Ta<sub>2</sub>WMo (space group No. 123) by DFT (PBEsol) -> elastic constant C13 185.7 GPa, elastic constant C33 392.8 GPa, elastic constant C44 72.28 GPa, Drude plasma energy (mean over directions) 7.940 eV, Drude plasma energy (in the basal plane) 7.968 eV, Drude plasma energy (along c) 7.883 eV
Bi<sub>2</sub>ScAlO<sub>6</sub> (space group No. 148) by DFT (PBEsol) -> elastic constant C13 53.28 GPa, elastic constant C33 221.4 GPa, elastic constant C44 66.22 GPa, Poisson's ratio (Hill average) 0.244, longitudinal speed of sound in a polycrystal 5.336 km/s, transverse speed of sound in a polycrystal 3.104 km/s
ScInN2 (space group R-3m) by DFT (PBEsol) -> elastic constant C13 101.6 GPa, elastic constant C33 358.1 GPa, elastic constant C44 85.69 GPa, Poisson's ratio (Hill average) 0.263, longitudinal speed of sound in a polycrystal 7.219 km/s, transverse speed of sound in a polycrystal 4.095 km/s
CsRbLi2Se2 (space group P4mm) by DFT (PBEsol) -> elastic constant C13 13.95 GPa, elastic constant C33 28.35 GPa, elastic constant C44 9.72 GPa, Poisson's ratio (Hill average) 0.248, longitudinal speed of sound in a polycrystal 3.080 km/s, transverse speed of sound in a polycrystal 1.784 km/s
Cr<sub>2</sub>Fe<sub>5</sub>Ni (space group No. 139) by DFT (PBEsol) (remark: doubtful) -> elastic constant C13 122.4 GPa, elastic constant C33 262.9 GPa, elastic constant C44 179.2 GPa, largest spin moment on one atom 1.564 μB, Poisson's ratio (Hill average) 0.208, longitudinal speed of sound in a polycrystal 6.377 km/s
PdPtGe (space group No. 119) by DFT (PBEsol) -> elastic constant C13 160.8 GPa, elastic constant C33 198.7 GPa, elastic constant C44 54.65 GPa, Poisson's ratio (Hill average) 0.386, longitudinal speed of sound in a polycrystal 4.355 km/s, transverse speed of sound in a polycrystal 1.875 km/s
Pb<sub>4</sub>CdSTe<sub>4</sub> (space group No. 166) by DFT (PBEsol) -> elastic constant C13 39.15 GPa, elastic constant C33 67.76 GPa, elastic constant C44 27.37 GPa, Poisson's ratio (Hill average) 0.314, longitudinal speed of sound in a polycrystal 3.094 km/s, transverse speed of sound in a polycrystal 1.610 km/s
Cd4ZnSTe4 (space group R3m) by DFT (PBEsol) -> elastic constant C13 30.80 GPa, elastic constant C33 78.12 GPa, elastic constant C44 13.59 GPa, Poisson's ratio (Hill average) 0.343, longitudinal speed of sound in a polycrystal 3.418 km/s, transverse speed of sound in a polycrystal 1.672 km/s
Hf<sub>2</sub>MoRu (space group No. 123) by DFT (PBEsol) -> elastic constant C13 126.0 GPa, elastic constant C33 314.7 GPa, elastic constant C44 81.72 GPa, Poisson's ratio (Hill average) 0.311, longitudinal speed of sound in a polycrystal 4.758 km/s, transverse speed of sound in a polycrystal 2.489 km/s
Sc<sub>2</sub>SbSe (space group No. 160) by DFT (PBEsol) -> elastic constant C13 56.04 GPa, elastic constant C33 147.8 GPa, elastic constant C44 50.83 GPa, Drude plasma energy (mean over directions) 2.892 eV, Drude plasma energy (in the basal plane) 3.267 eV, Drude plasma energy (along c) 1.932 eV
MnFeHfGe<sub>2</sub> (space group No. 119) by DFT-LDA -> elastic constant C13 145.4 GPa, elastic constant C33 264.4 GPa, elastic constant C44 65.80 GPa, largest spin moment on one atom 2.014 μB, magnetocrystalline anisotropy (positive for an easy axis) -0.009 meV/atom, magnetocrystalline anisotropy per volume (positive for an easy axis) -0.104 MJ/m³
RbNaPb2P2 (space group P3m1) by DFT (PBEsol) -> elastic constant C13 15.73 GPa, elastic constant C33 29.35 GPa, elastic constant C44 12.52 GPa, Poisson's ratio (Hill average) 0.257, longitudinal speed of sound in a polycrystal 2.835 km/s, transverse speed of sound in a polycrystal 1.621 km/s